Crystal; Space group; System; Functional; Remark; Result
Mn3Ga; I4/mmm; -; r2SCAN; -; bulk modulus 76 GPa
LaY2Mg; #99; -; r2SCAN; -; resistivity × MFP, worst axis 61.5 ×10⁻¹⁶ Ω m²
Rb3CeBi2S6; #12; -; r²SCAN+rVV10; -; "distance between the nearest bismuth and sulfur atoms 2.85 Å; distance between the nearest cerium and sulfur atoms 2.87 Å; distance between the nearest rubidium and sulfur atoms 3.30 Å"
Co(SO4)F; #2; -; r²SCAN+U; without LO-TO splitting; highest phonon wavenumber at q = 0 (without LO–TO splitting) 1156 cm-1
Ga2Se5; #5; -; r²SCANh; -; formation energy from the elements -0.5 eV per atom
Sr2(CN2)Cl2; #12; S dopant on a Cl site, in the growth limit that most favours this defect; r²SCAN with HSE06 band edges; -; "defect formation energy at the valence band maximum (q = +1) 2.62 eV; defect formation energy at the valence band maximum (q = 0) 2.90 eV; defect formation energy at the valence band maximum (q = -1) 4.24 eV"
Tl2CaCoF6; R-3m; -; r²SCAN+U; -; mean atomic volume 16 Å³/atom
CaLa2MnO6; #148; -; r²SCAN+U; -; TCW -11 K
VCo5Ga4; #123; -; r2SCAN; -; bulk modulus 185 GPa
Ca2Sb2O7; #12; -; HSE06; -; frequency of the lowest Γ-point optical mode (negative values denote imaginary frequencies) 90.97 cm-1
YMnFe; #74; -; r2SCAN; -; "Vzz(Fe) -2.43 ×10²¹ V/m²; asymmetry parameter of the electric field gradient at Fe 0.10"
Cr5Ge3C; #193; -; r²SCAN + spin-orbit coupling; -; spin magnetization μ₀M 0.89 T
Mg2Cd2SSe3; #156; biaxially strained by +2% in the (11-20) plane; r2SCAN; -; "frequency of the lowest Γ-point optical mode (negative values denote imaginary frequencies) 32.07 cm-1; ε∞ (isotropic average) 5.017; n∞ (orientational average) 2.240"
Ca3Zn4Ga2; #12; -; r2SCAN; -; formation energy from the elements -0.4 eV per atom
LiPdGaF6 (10-10); #163; LiF2 (out of LiGaF4) termination above GaF2 (out of LiGaF4) and Pd2F4; r2SCAN; -; sphere-integrated magnetic moment of the topmost palladium atoms 1.40 μB
MgIr2/AlGaN2(0001); -; -; r2SCAN; -; interfacial energy 0.75 J/m^2